Calculated properties

r²SCAN gives zircon-type SmAsO$_{4}$ a rms displacement along one axis at 0 K (Sm) of 0.031 Å, a rms displacement along one axis at 0 K (As) of 0.034 Å and a rms displacement along one axis at 0 K (O) of 0.059 Å.